crystal, space group, functional, unit cell volume (16 atoms) [Å³]
tetragonal Na3SbS4, "P-421c, No. 114", PBE, 385.9